crystal, symmetry, system, theory, remark, result
Co5RuAl6, Cmmm, -, r2SCAN + spin-orbit coupling, -, magnetocrystalline anisotropy K 0.11 MJ/m³; magnetocrystalline anisotropy energy 0.024 meV per magnetic atom
Sc5SnTe5, C2/m, "(100)-oriented surface, 12.2 Å film", DFT (PBEsol), -, surface energy 1.1 J/m2
Mn5Ge2, Ibam, "Ge and Mn on each other's sites, charge: 0", r2SCAN meta-GGA, -, energy cost of swapping two nearby atoms 1.97 eV
TlNbI4Br2, P1, -, r2SCAN+rVV10, -, shear modulus 3.9 GPa; modulus of elasticity 10.5 GPa
TlV5Se8, Cm, -, HSE06 hybrid DFT, -, theoretical minimum direct band gap 0.90 eV; theoretical SOC-corrected band gap 0.82 eV
Na2Au3TlAs2, R-3m, -, r2SCAN meta-GGA, -, As 4s orbital occupancy per atom 1.7; normalized first moment of the occupied As 4s projected density of states about EF -10.55 eV; As 4p orbital occupancy per atom 4.0; normalized first moment of the occupied As 4p projected density of states about EF -2.50 eV
Ho2Si4CN6, P21/c, "Mg on Ho's site, site 4e at 0.17 0.07 0.91", HSE06 hybrid DFT, further charges may be stable; 4f levels left out, (0/-) CTL above the VBM 0.65 eV; (0/-) CTL below the CBM 3.78 eV
Pd2CuZn8, P-1, -, r2SCAN meta-GGA, -, Vzz at the Cu nucleus -2.63 ×10²¹ V/m²; Cu quadrupolar asymmetry parameter ηQ 0.49; magnitude of CQ(Cu) 14.0 MHz; maximum copper nuclear quadrupole resonance (NQR) frequency 7.27 MHz